Formula & Symmetry & System & Method & Remark & Result \\
\hline
rocksalt TiC & Fm3̄m & uniaxial strain ε = -1.5% along [111] & r2SCAN & - & N(E) within ~0.2 eV of E_F 0.132 states/eV per atom; isotropically averaged Drude plasma energy 3.828 eV; ħω_p,ab 3.747 eV; Drude plasma frequency for light polarized along c 3.986 eV; mean ρ_0 × λ over crystal directions 23.15 10⁻¹⁶ Ω m²; resistivity–mean free path product in the basal plane 24.63 10⁻¹⁶ Ω m² \\
HfRuPtSi2 & I-4m2 & - & PBE & - & N(E) within ~0.2 eV of E_F 0.369 states/eV per atom \\
PtRh & P-3m1 & - & WC+SOC & - & N(E) within ~0.2 eV of E_F 1.645 states/eV per atom; mean Fermi speed 3.136 10⁵ m/s \\
GaAl₂AsN₄ & I4̄2m & - & AM05 & - & N(E) within ~0.2 eV of E_F 0.112 states/eV per atom \\
rock-salt ScN & Fm-3m & +2.4% uniaxial strain along [110] & LDA & - & N(E) within ~0.2 eV of E_F 0.035 states/eV per atom; energy relative to the unstrained structure 7.706 meV per atom; stress along the uniaxial loading direction (positive for tension) 9.350 GPa \\
TiNbCo₆ & P6̄m2 & - & WC & - & N(E) within ~0.2 eV of E_F 1.086 states/eV per atom \\
InGaSbP₃ & P3m1 & same cell size and shape as InGaAlP₃ & PBEsol & - & N(E) within ~0.2 eV of E_F 0.530 states/eV per atom \\
purple plague (AuAl₂) & - & - & AM05 & - & N(E) within ~0.2 eV of E_F 0.298 states/eV per atom; mean Fermi speed 11.08 10⁵ m/s \\
AlZrCSi & P4/mmm & - & LDA (VWN) & - & N(E) within ~0.2 eV of E_F 0.530 states/eV per atom; mean Fermi speed 5.601 10⁵ m/s \\
D022 TaAl3 & I4/mmm & - & PBE & - & N(E) within ~0.2 eV of E_F 0.164 states/eV per atom; mean Fermi speed 3.464 10⁵ m/s \\
TiW₂ & I4/mmm & - & r2SCAN+rVV10 & - & N(E) within ~0.2 eV of E_F 0.932 states/eV per atom; mean Fermi speed 4.368 10⁵ m/s \\
L12 ZnPt₃ & - & - & PBEsol & doubtful & N(E) within ~0.2 eV of E_F 0.899 states/eV per atom; mean Fermi speed 4.068 10⁵ m/s \\